First-principles data

BiAs [Fm-3m]; r2SCAN+rVV10; E$_{hull}$: 51 meV per atom; E$_{coh}$: 2.80 eV atom⁻¹; density of states at the Fermi level: 0.04 per eV per atom; bare electronic specific heat coefficient γ: 0.18 mJ/(mol K²); density: 8.90 g/cm³; energy of formation including the spin-orbit interaction: 0.068 eV atom⁻¹
zirconium rhodium silicide (ZrRh$_{3}$Si$_{2}$) [C2/m]; r²SCAN; E$_{hull}$: 54 meV per atom; E$_{coh}$: 6.20 eV atom⁻¹; density of states at the Fermi level: 0.48 per eV per atom; bare electronic specific heat coefficient γ: 6.84 mJ/(mol K²); density: 8.37 g/cm³
Fe-Co compound Fe$_{7}$Co [Pmmm]; r²SCAN; E$_{hull}$: 3 meV per atom; E$_{coh}$: 4.74 eV atom⁻¹; density of states at the Fermi level: 0.60 per eV per atom; bare electronic specific heat coefficient γ: 11.28 mJ/(mol K²); density: 8.05 g/cm³
PtAuZn [P2/m]; r²SCAN; E$_{hull}$: 83 meV per atom; E$_{coh}$: 3.86 eV atom⁻¹; density of states at the Fermi level: 0.22 per eV per atom; bare electronic specific heat coefficient γ: 1.59 mJ/(mol K²); density: 16.45 g/cm³; energy of formation including the spin-orbit interaction: -0.323 eV atom⁻¹